First-principles data

GeBi4Te7 in P-3m1 | rev-vdW-DF2 | unit cell volume 400.2 Å³ | number of formula units Z 1